DFT results

When tetragonal LaYCo<sub>2</sub>C<sub>2</sub> (space group P-4m2, No. 115) (element: C, hole: whole) is calculated with r2SCAN, with a whole hole (remark: may be 1 to 2 eV off in a magnet with no gap), the energy of the first inflection in the carbon K-edge XANES in the full core-hole (FCH) approximation is 282.2 eV, the full-core-hole first-peak position in C 1s XAS is 283.0 eV and the energy of the strongest C K-edge peak (full core hole) is 287.5 eV.